DFT results

According to DFT-r2SCAN, Ti<sub>3</sub>Mn in Immm, #71 has a ρλ figure of merit along the worst transport axis of 17.2 ×10⁻¹⁶ Ω m².
According to DFT-r2SCAN, Ca3Co2Ge7 in Cmmm has a ρλ figure of merit along the worst transport axis of 51.0 ×10⁻¹⁶ Ω m².
According to DFT-r2SCAN, YPtP in P-6m2, #187 has a ρλ figure of merit along the worst transport axis of 18.7 ×10⁻¹⁶ Ω m².
At the DFT-r2SCAN level, Ti<sub>5</sub>Sn<sub>3</sub>B in P6<sub>3</sub>/mcm, #193 shows a ρλ figure of merit along the worst transport axis of 39.9 ×10⁻¹⁶ Ω m².
According to DFT-r2SCAN, NdRu2Si2 in I4/mmm has a ρλ figure of merit along the worst transport axis of 18.2 ×10⁻¹⁶ Ω m².
At the DFT-r2SCAN level, LaIr<sub>2</sub>B<sub>2</sub>C in I4/mmm, #139 shows a ρλ figure of merit along the worst transport axis of 17.9 ×10⁻¹⁶ Ω m².
At the DFT-r2SCAN level, La<sub>3</sub>CuAl<sub>3</sub>Sn<sub>2</sub> in P-62m, #189 shows a ρλ figure of merit along the worst transport axis of 31.5 ×10⁻¹⁶ Ω m².
According to DFT-r2SCAN, Y<sub>5</sub>RuZn<sub>4</sub> in P4/mmm, #123 has a ρλ figure of merit along the worst transport axis of 16.8 ×10⁻¹⁶ Ω m².
At the DFT-r2SCAN level, Sc<sub>4</sub>Pt<sub>2</sub>In in P6<sub>3</sub>/mmc, #194 shows a ρλ figure of merit along the worst transport axis of 28.4 ×10⁻¹⁶ Ω m².
According to DFT-r2SCAN, Ti<sub>3</sub>Zn<sub>4</sub>Al<sub>2</sub> in C2/m, #12 has a ρλ figure of merit along the worst transport axis of 28.2 ×10⁻¹⁶ Ω m².
According to r²SCAN+rVV10, RhVSe<sub>4</sub> in Cm, #8 has a ρλ figure of merit along the worst transport axis of 210 ×10⁻¹⁶ Ω m².
At the DFT-r2SCAN level, FePd<sub>2</sub>Cu<sub>2</sub> in C2/m, #12 shows a ρλ figure of merit along the worst transport axis of 12.9 ×10⁻¹⁶ Ω m² and a spin polarization of the current of 61 %.